F8 Hg2 O6 Pb1 S2 (P-3, #147); HSE06+D3; calculated E_gap: 3.3 eV